Calculated properties

Crystal, Symmetry, Case, Theory, Remark, Result
monoclinic SrB2S4, P21/c, "antisite B on the S sublattice (B_S), site 4e at 0.47 0.2 0.06", r²SCAN with HSE06 band edges, further charges may be stable, trap level E_t − E_v (2+/3+) 0.12 eV; trap depth E_c − E_t (2+/3+) 3.71 eV; trap level E_t − E_v (+/2+) 0.39 eV; trap depth E_c − E_t (+/2+) 3.43 eV; trap level E_t − E_v (-/+) 2.25 eV; trap depth E_c − E_t (-/+) 1.58 eV
triclinic MgMoO4·H2O, P-1, "F replacing O (F_O), site 2i at 0.14 0.63 0.83", HSE06, -, trap level E_t − E_v (0/+) 3.92 eV; trap depth E_c − E_t (0/+) 1.77 eV
Mg6SeS5, C2/m, "S vacancy, site 4g at 0 0.33 0", HSE06, further charges may be stable, trap level E_t − E_v (+/2+) 2.25 eV; trap depth E_c − E_t (+/2+) 1.29 eV; trap level E_t − E_v (0/+) 2.51 eV; trap depth E_c − E_t (0/+) 1.03 eV
orthorhombic KCuS (potassium copper sulfide), Pnma, H in an interstitial position (H_i), HSE06, -, trap level E_t − E_v (0/+) 1.22 eV; trap depth E_c − E_t (0/+) 1.72 eV; trap level E_t − E_v (-/0) 1.75 eV; trap depth E_c − E_t (-/0) 1.19 eV
Pb2ZrTiO6, R3m, interstitial W, DD-RSH-CAM, further charges may be stable, trap level E_t − E_v (5+/6+) 2.24 eV; trap depth E_c − E_t (5+/6+) 2.12 eV; trap level E_t − E_v (2+/5+) 2.51 eV; trap depth E_c − E_t (2+/5+) 1.84 eV
CrVO4-type InPO4, -, In vacancy defect (Vac_In), r²SCAN with HSE06 band edges, further charges may be stable, trap level E_t − E_v (3-/2-) 2.96 eV; trap depth E_c − E_t (3-/2-) 1.50 eV
trigonal AlSiO3, P-31m, C replacing O (C_O), HSE06, -, trap level E_t − E_v (2-/-) 4.85 eV; trap depth E_c − E_t (2-/-) 1.96 eV
monoclinic Li2HfO3 (lithium hafnium oxide), C2/c, "N replacing O (N_O), site 4c at 0.25 0.25 0", HSE06, further charges may be stable, trap level E_t − E_v (2+/3+) 1.29 eV; trap depth E_c − E_t (2+/3+) 4.73 eV; trap level E_t − E_v (0/2+) 1.58 eV; trap depth E_c − E_t (0/2+) 4.43 eV; trap level E_t − E_v (-/0) 2.07 eV; trap depth E_c − E_t (-/0) 3.95 eV
monoclinic ZrO2, P21/c, vacancy–N complex (Vac_O–N_O), PBE0, -, trap level E_t − E_v (+/4+) 1.83 eV; trap level E_t − E_v (0/+) 4.37 eV; trap level E_t − E_v (-/0) 4.75 eV
tetragonal BaMgO2 (barium magnesium oxide), P4/nmm, Mg vacancy defect (Vac_Mg), r²SCAN with HSE06 band edges, -, trap level E_t − E_v (2-/-) 1.59 eV; trap depth E_c − E_t (2-/-) 2.60 eV
Sn7GeO16, Immm, "Sb on Sn's site, site 2a at 0 0 0", DD-RSH-CAM, -, trap level E_t − E_v (0/+) 4.13 eV; trap depth E_c − E_t (0/+) 0.02 eV
tetragonal ordered CuIn0.5Al0.5S2, I-4, "antisite In on the Cu sublattice (In_Cu), site 2c at 0 0.5 0.25", HSE06, further charges may be stable, trap level E_t − E_v (0/2+) 1.35 eV; trap depth E_c − E_t (0/2+) 0.71 eV
high-temperature clinoenstatite (MgSiO3), C2/c, Si interstitial (Si_i), r²SCAN with HSE06 band edges, further charges may be stable, trap level E_t − E_v (3+/4+) 2.33 eV; trap depth E_c − E_t (3+/4+) 4.25 eV; trap level E_t − E_v (2+/3+) 2.40 eV; trap depth E_c − E_t (2+/3+) 4.18 eV; trap level E_t − E_v (0/2+) 4.34 eV; trap depth E_c − E_t (0/2+) 2.24 eV
amorphous Y2O3, -, "Y vacancy, mean over sites", HSE06, this method failed its lab check; a learned potential made the glass, trap level E_t − E_v (2-/-) 1.97 eV; trap depth E_c − E_t (2-/-) 3.18 eV; trap level E_t − E_v (3-/2-) 1.58 eV; trap depth E_c − E_t (3-/2-) 3.58 eV; trap level E_t − E_v (3-/-) 1.78 eV; trap depth E_c − E_t (3-/-) 3.38 eV
orthorhombic RhSbS3, Pnma, Sb vacancy defect (Vac_Sb), r²SCAN with HSE06 band edges, further charges may be stable, trap level E_t − E_v (-/+) 0.08 eV; trap depth E_c − E_t (-/+) 1.16 eV; trap level E_t − E_v (2-/-) 0.36 eV; trap depth E_c − E_t (2-/-) 0.89 eV; trap level E_t − E_v (3-/2-) 0.68 eV; trap depth E_c − E_t (3-/2-) 0.56 eV
tetragonal ordered ZnSe0.5S0.5, P-4m2, H in an interstitial position (H_i), HSE06, -, trap level E_t − E_v (-/+) 1.90 eV; trap depth E_c − E_t (-/+) 0.86 eV